Calculated properties

AlBN2 (Amm2, orthorhombic)
functional: LDA
unit cell volume: 242.6 Å³
number of formula units Z: 6